First-principles data

Task: estimate the DFT-r2SCAN result for LaMg2 in P6/mmm.
Answer: imaginary part of the interband dielectric function at 3 eV 7.7 and imaginary part of the interband dielectric function at 5 eV 4.9

Q: What does DFT-r2SCAN give for LaCu₃ in Pmmn?
A: The imaginary part of the interband dielectric function at 0.5 eV is 79, the imaginary part of the interband dielectric function at 0.75 eV is 69, the imaginary part of the interband dielectric function at 1 eV is 49, the imaginary part of the interband dielectric function at 1.25 eV is 33, the imaginary part of the interband dielectric function at 1.5 eV is 24 and the imaginary part of the interband dielectric function at 2 eV is 12.